First-principles data

cubic iron(100) grown on orthorhombic Sr3P4(110) / r2SCAN+rVV10 (remark: this method failed a lab check: work of separation) / work of separation 2.19 J/m²
hexagonal SrAg5(0001) grown on fcc palladium(111) / r2SCAN+rVV10 / work of separation 3.19 J/m² / shortest distance across 2.73 Å / contact potential -1.54 eV
tetragonal cadmium diarsenide (100) grown on hexagonal boron nitride (0001) / r2SCAN+rVV10 / work of separation 0.23 J/m² / shortest distance across 3.22 Å / interface dipole 1.00 eV
marcasite-type nickel diantimonide (101) grown on cubic niobium carbide (100) / r2SCAN+rVV10 / work of separation 1.09 J/m² / shortest distance across 2.42 Å / contact potential 0.982 eV
tetragonal Cu2HgSiTe4(001) grown on tetragonal barium orthoplumbate (001) / r2SCAN+rVV10 / work of separation 0.75 J/m² / shortest distance across 1.89 Å / interface dipole 1.76 eV
Pbcn MgTe2O5(110) on P63/mmc InGaO3(0001) / r2SCAN+rVV10 / work of separation 1.58 J/m² / shortest distance across 1.90 Å / interface dipole 0.04 eV
Pm-3m LaPd3(100) on P42/ncm AuI(001) / r2SCAN+rVV10 (remark: this method failed a lab check: work of separation) / work of separation 1.02 J/m²
cubic titanium nitride (100) grown on cubic potassium zinc fluoride (100) / r2SCAN+rVV10 (remark: this method failed a lab check: work of separation) / work of separation 1.75 J/m²
chalcopyrite CuBS2(103) grown on orthorhombic SrCaSn(001) / r2SCAN+rVV10 / work of separation 1.04 J/m² / shortest distance across 2.53 Å / interface dipole 1.57 eV
bcc vanadium(111) grown on orthorhombic IrGe(101) / r2SCAN+rVV10 / work of separation 5.12 J/m² / shortest distance across 2.38 Å / contact potential -1.32 eV
anti-Ruddlesden–Popper Ca4Bi2O(001) grown on orthorhombic GeAsSe(001) / r2SCAN+rVV10 / work of separation 0.446 J/m² / shortest distance across 3.09 Å / interface dipole -0.133 eV
Im-3m Mo(110) on I41/amd YPO4(100), fit 2 / r2SCAN+rVV10 (remark: this method failed a lab check: work of separation) / work of separation 1.07 J/m²